First-principles data

When CsFePO4 (P21) is calculated with r2SCAN+U, the E_above_hull is 0.0 meV/atom and the mass per unit volume is 4.01 g/cm³. When Ta2PdS5 (C2/m) is calculated with DFT-r2SCAN, the unscreened Drude plasma energy is 1.32 eV, the minimum unscreened plasma energy over polarizations is 0.75 eV, the lowest bulk plasmon energy is 21.11 eV, the solar absorptance at zero transmittance is 66 %, the VLT (10 nm film) is 52 % and the spectral width of the hyperbolic regime is 0.00 eV. When SrZn3In9 (C2/m) is calculated with DFT-r2SCAN, the ε″ (interband, 0.5 eV) is 153, the ε″ (interband, 0.75 eV) is 108, the ε″ (interband, 1 eV) is 97, the ε″ (interband, 1.25 eV) is 69, the ε″ (interband, 1.5 eV) is 46 and the ε″ (interband, 2 eV) is 24. We ran SevenNet-0+D3(BJ) (machine-learned potential) on NaZnCoH6 (P312) and found that its lowest optical phonon frequency at Γ (imaginary shown as negative) is 41.56 1/cm. We ran DFT-r2SCAN on YCu2GeAs (I4mm) (on the lattice of YRu2GeAs) (remark: without LO-TO splitting) and found that its highest phonon wavenumber at q = 0 (without LO–TO splitting) is 256 1/cm. When RaSi2O2N2 (Pbcn) is calculated with DFT-r2SCAN, the E_above_hull is 0.0 meV/atom, the atomisation energy per atom is 5.96 eV per atom, the mass per unit volume is 5.89 g/cm³ and the formation energy E_f calculated with spin–orbit coupling (SOC) is -2.238 eV per atom. When half-Heusler VRuSb is calculated with DFT-HSE06, the calculated E_gap is 1.16 eV. When Sc4Nb2Ge3C3 (C2/c) is calculated with DFT-r2SCAN, the ⟨V_Bader⟩(Sc) is 10.5 Å3, the ⟨V_Bader⟩(Nb) is 13.5 Å3, the ⟨V_Bader⟩(Ge) is 24.8 Å3 and the ⟨V_Bader⟩(C) is 14.9 Å3. When Li2MgPd4Al (R-3m) is calculated with DFT-r2SCAN, the Drude plasma energy ħΩ_p is 5.66 eV, the rms Fermi velocity ⟨v_F²⟩^(1/2) is 6.92 ×10⁵ m/s, the interconnect figure of merit ρλ is 13.2 ×10⁻¹⁶ Ω m², the minimum plasma frequency is 5.63 eV, the largest intraband plasma frequency is 5.70 eV and the ρ × λ (best axis) is 13.1 ×10⁻¹⁶ Ω m². When MgPdF6 (R-3) is calculated with DFT-r2SCAN, the B/G ratio is 1.18, the longitudinal sound velocity is 4.42 km s⁻¹, the shear wave velocity is 2.78 km s⁻¹, the Debye sound velocity vD is 3.06 km s⁻¹, the Debye temperature is 399 K and the minimum lattice thermal conductivity is 1.1 W/m·K. When the vacancy–Al complex (V_O–Al_Ga) in monoclinic gallium oxide is calculated with DFT-HSE06, the E_bind for Fermi level at the conduction band minimum (positive = bound) is -0.13 eV and the E_bind for neutral defects (positive = bound) is -0.13 eV. We ran DFT-PBEsol on RhPdZnAl (P4mm) (at 3 GPa) and found that its lowest optical phonon frequency at Γ (imaginary shown as negative) is 130.8 1/cm. When Cs2BrF (P4/nmm) is calculated with r2SCAN+rVV10, the CBM effective mass is 0.46 m_0. We ran DFT-r2SCAN on VFeAlC (P-3m1) and found that its shortest Fe–C bond length is 1.94 Å, its shortest V–C bond length is 2.00 Å and its shortest Fe–Al bond length is 2.63 Å. When Zr interstitial migration in hexagonal boron nitride (P63/mmc) (+2 charge state, unpaired electrons: 2) is calculated with DFT-r2SCAN, the migration barrier within the (0 0 1) plane is 0.78 eV. We ran DFT-r2SCAN on Ti6Mn5Ir (Immm) and found that its magnetic ordering (Curie) temperature is 788 K, its molecular-field ordering temperature is 964 K and its Curie–Weiss θ is 962 K. We ran r2SCAN+rVV10 on a fcc Cu(110)/cubic RbCaF3(110) stack and found that its minimum interfacial distance is 1.97 Å and its interface dipole (ID) is 0.736 eV. When Li2CmMo4PoO16 (P-4) is calculated with DFT-r2SCAN, the number of electrons in occupied 6d states per curium atom is 1.1, the ε_6d − E_VBM (Cm, occupied states) is -5.96 eV, the number of electrons in occupied 5f states per curium atom is 7.1, the ε_5f − E_VBM (Cm, occupied states) is -2.93 eV, the number of electrons in occupied 4d states per Mo atom is 3.4 and the Mo 4d-band center vs. VBM (occupied states) is -6.61 eV. We ran DFT-PBEsol on ordered BeSiP1.5Sb0.5 (C2) and found that its lowest optical phonon frequency at Γ (imaginary shown as negative) is 127.6 1/cm. We ran r2SCAN+rVV10 on a tetragonal Zr3Si(110)/cubic GaN(110) stack and found that its minimum interfacial distance is 2.04 Å and its interface dipole (ID) is -0.84 eV. When KMg4Bi3 (R-3m) is calculated with DFT (LDA) (remark: without LO-TO splitting), the highest phonon wavenumber at q = 0 (without LO–TO splitting) is 275 1/cm. We ran DFT-r2SCAN on Pa(BH4)3 (Fm-3c) and found that its magnetic moment on the protactinium atom is 1.41 μB. When Sr3ZnPdO6 (R-3c) is calculated with r2SCAN with HSE06 band edges, the p-type Fermi-level pinning energy relative to the valence band maximum is 0.55 eV and the n-type doping limit (E_CBM − EF) is 1.04 eV. We ran DFT-r2SCAN on Ti5Rh6In (P2/m) and found that its Vzz at the In nucleus is -4.32 ×10²¹ V/m², its η of the EFG at In is 0.61, its In NQCC (absolute value) is 80.7 MHz and its highest ν_NQR(In) is 13.0 MHz.